Simulation summary

Q: What does r²SCAN give for LiSc(CN2)2 in C2/m, no. 12?
A: The electronic part of the relative permittivity (εel) is 4.16.

Q: What does HSE06 give for CsPb2Nb3O10 in P4/mmm, no. 123?
A: The electronic part of the relative permittivity (εel) is 4.73, the lowest optical phonon frequency at Γ is -127 cm⁻¹ and the highest Γ-point phonon frequency including LO–TO splitting is 971 cm⁻¹.

Q: What does r²SCAN give for HfTe6Cl6 in Pbcm?
A: The electronic part of the relative permittivity (εel) is 7.21.

Q: What does PBE give for BiNbO4 in P2/c, no. 13?
A: The electronic part of the relative permittivity (εel) is 6.81, the lowest optical phonon frequency at Γ is 51 cm⁻¹, the highest Γ-point phonon frequency including LO–TO splitting is 750 cm⁻¹ and the combined spectral width of the hyperbolic regions is 411 cm⁻¹.

Task: estimate the r²SCAN result for CaPa2N4 in Pnma, no. 62.
Answer: electronic part of the relative permittivity (εel) 8.34, lowest optical phonon frequency at Γ 51 cm⁻¹ and highest Γ-point phonon frequency including LO–TO splitting 713 cm⁻¹

Task: estimate the r²SCAN result for PbZrF6 in P2/c.
Answer: electronic part of the relative permittivity (εel) 2.98

Q: What does r²SCAN give for MgBe2P2 in P-3m1, no. 164?
A: The electronic part of the relative permittivity (εel) is 8.63.

Q: What does r²SCAN give for Rb2SnO3 in Cmcm, no. 63?
A: The electronic part of the relative permittivity (εel) is 3.03, the lowest optical phonon frequency at Γ is 19 cm⁻¹ and the highest Γ-point phonon frequency including LO–TO splitting is 705 cm⁻¹.